First-principles data

Formula	Case	Theory	Remark	σ of the vertical level E − E_V over sites, q = +1 → 0 [eV]	σ of the vertical level E − E_V over sites, q = -1 → 0 [eV]
amorphous O₆₆.₆₇Si₃₃.₃₃	zirconium dopant on a silicon site	hybrid DFT (HSE06)	this method missed its lab check; a learned potential made the glass; HSE06 spreads holes too much in silica	0.43	0.57